Computed values

HSE06+D3 run on Cl₄Mn₃Te₂ (space group Pnnm, No. 58) finished: unit-cell volume = 428.0 Å³, number of atoms in the cell = 18
r2SCAN+rVV10 run on Cl₁₀Cs₆Cu₃ (space group P1, No. 1) finished: cell volume V = 547.8 Å³, number of atoms in the cell = 19
r2SCAN+rVV10 run on beta-Ga₂Se₃ finished: unit cell volume (Z = 4) = 493.0 Å³
DFT-PBEsol run on Ru₄ScV₃ (space group P4/mmm, No. 123) finished: conventional cell volume (Z = 1) = 109.6 Å³
DFT (LDA) run on BN₃Sc₂ (space group P3m1, No. 156) finished: unit cell volume (Z = 1) = 67.13 Å³
DFT-PBE run on In2AsSb (space group P-4m2) finished: unit cell volume = 131.9 Å³, number of formula units Z = 1
rev-vdW-DF2 run on CSi₂ (space group P3m1, No. 156) finished: unit cell volume = 155.4 Å³, number of formula units Z = 4, volume per atom = 12.95 Å³
DFT (r2SCAN) run on Co₂Ni₂Pt₅ (space group C2/m, No. 12) finished: cell volume V (72 atoms) = 977.8 Å³
DFT-PBEsol run on AgRhS₂ (space group P3̄m1, No. 164) finished: unit cell volume = 66.23 Å³, number of formula units Z = 1
DFT (r2SCAN) run on Al₃Ga₂Zr (space group P4̄m2, No. 115) finished: unit-cell volume (Z = 1) = 108.2 Å³, volume per atom = 18.03 Å³
r2SCAN+rVV10 run on Au₃O₆Tl (space group C2/m, No. 12) finished: volume of the conventional unit cell = 281.6 Å³, number of atoms in the cell = 20
r2SCAN+SOC run on Nb₃Ta₄ (space group P6/mmm, No. 191) finished: volume of the unit cell = 129.1 Å³, number of atoms in the cell = 7
rigid-ion Morse (force field) run on GeO₈Si₂Sn (space group Immm, No. 71) finished: unit cell volume = 227.5 Å³, number of atoms in the cell = 24
DFT (r2SCAN) run on As₂CuK₅ (space group R3̄m, No. 166) finished: unit-cell volume (hexagonal axes) = 739.2 Å³, number of atoms in the cell = 24, volume per atom = 30.80 Å³
DFT (r2SCAN) run on Cl₂O₈Sr (space group I4̄, No. 82) finished: unit cell volume (Z = 2) = 311.3 Å³
r2SCAN+rVV10 run on Ba₂SSb₂Sc₂ (space group I4/mmm, No. 139) finished: cell volume = 423.1 Å³, number of formula units Z = 2
DFT-PBEsol run on GePd₄Si (space group C2/m, No. 12) finished: volume of the conventional unit cell = 187.4 Å³, number of formula units Z = 2, volume per atom = 15.62 Å³
PET-OMat-S (machine-learned potential) run on NaAsSe2 (space group R-3m) finished: cell volume V (hexagonal axes, 12 atoms) = 284.4 Å³
MACE-MPA-0 (machine-learned potential) run on CGeSi₂ (space group Cmm2, No. 35) finished: unit cell volume (32 atoms) = 490.1 Å³
DFT (LDA) run on InS (space group P6₃mc, No. 186) finished: conventional cell volume (4 atoms) = 106.3 Å³, volume per atom = 26.57 Å³
PET-MAD-S 1.6 (machine-learned potential) run on GaHfV (space group Imma, No. 74) finished: unit cell volume (Z = 4) = 198.9 Å³
PET-OMat-S (machine-learned potential) run on Ag₄Au₂InSn₃ (space group Amm2, No. 38) finished: volume of the conventional unit cell (20 atoms) = 429.4 Å³
MACE-MPA-0 (machine-learned potential) run on ordered In₀.₆₂₅Ga₀.₃₇₅As (space group C2/m, No. 12) finished: unit cell volume (32 atoms) = 694.9 Å³
r2SCAN+U run on Ba₂Ga₂O₅ (space group Imma, No. 74) finished: cell volume (36 atoms) = 519.8 Å³